Calculated properties

compound, symmetry, functional, result
hexagonal BeNaP, "P-6m2, hexagonal", r²SCAN, unit cell volume 51.89 Å³; number of atoms in the cell 3
orthorhombic KGe3As3, "Pbam, orthorhombic", r2SCAN+rVV10, unit cell volume (Z = 4) 739.2 Å³